{"formula": "niobium tin platinum sulfide (NbSn₂PtS₈)", "sg": "#10", "xc": "rVV10", "unit cell volume [Å³]": 267.0, "number of formula units Z": 1}
{"formula": "intermetallic Mn₂CoIrNi₅", "sg": "#8", "xc": "MACE-MPA-0 (machine-learned potential)", "unit cell volume (Z = 2) [Å³]": 212.6, "volume per atom [Å³]": 11.81}
{"formula": "HInS₂", "sg": "#11", "xc": "DFT (r2SCAN)", "cell volume [Å³]": 168.5, "number of formula units Z": 2}
{"formula": "Sc₆SeTe₈", "sg": "#156", "xc": "r²SCAN+rVV10", "unit cell volume (15 atoms) [Å³]": 442.5, "volume per atom [Å³]": 29.50}
{"formula": "intermetallic Mg₃Zr₁₃", "sg": "#38", "xc": "DFT (r2SCAN)", "cell volume [Å³]": 740.8, "number of atoms in the cell": 32, "volume per atom [Å³]": 23.15}
{"formula": "barium bismuth indium sulfide (Ba₂BiInS₅)", "sg": "#36", "xc": "r²SCANh", "unit-cell volume (36 atoms) [Å³]": 996.1, "volume per atom [Å³]": 27.67}
{"formula": "manganese iron silicide (Mn₃Fe₈Si₅)", "sg": "#221", "xc": "TM", "cell volume [Å³]": 167.9, "number of formula units Z": 1, "volume per atom [Å³]": 10.49}
{"formula": "intermetallic GaBi", "sg": "#10", "xc": "MACE-MPA-0 (machine-learned potential)", "unit cell volume [Å³]": 52.37, "number of formula units Z": 1, "volume per atom [Å³]": 26.18}
{"formula": "ordered Sn₀.₂₅Ge₀.₅Si₀.₂₅O₂", "sg": "#2", "xc": "DFT (PBEsol)", "unit cell volume (12 atoms) [Å³]": 115.8}
{"formula": "Cd3Ag3Al2", "sg": "P-62m", "xc": "PET-OMAD-S (machine-learned potential)", "unit cell volume [Å³]": 152.3, "number of formula units Z": 1}
{"formula": "S₃SeSnW", "sg": "#156", "xc": "rVV10", "unit cell volume (6 atoms) [Å³]": 132.5}
{"formula": "SrY3Te3I2", "sg": "P3m1", "xc": "r²SCAN+rVV10", "cell volume V [Å³]": 300.1, "number of atoms in the cell": 9}